With r2SCAN+rVV10, we obtain for Er6CoTe2 (Amm2) a cell volume of 454.9 Å³ and a number of formula units Z of 2.